Calculated properties

| crystal | space group | case | functional | result |
|---|---|---|---|---|
| AlCu3Te4 | I-42m | - | r²SCAN | a-axis length 5.909 angstrom; cell length c 11.99 angstrom; ρ 5.777 g cm⁻³; average nearest-neighbour interatomic distance 2.559 angstrom; minimum first-shell distance around Te 2.547 angstrom; maximum first-shell Te–neighbour separation r_max 2.633 angstrom |
| Bi2ScSbS6 | P1 | -2.4% [001] uniaxial strain | r²SCAN | a-axis length 8.157 angstrom; length of lattice vector b 8.186 angstrom; cell length c 7.956 angstrom; ρ 4.918 g cm⁻³; average nearest-neighbour interatomic distance 2.552 angstrom; minimum first-shell distance around S 2.464 angstrom |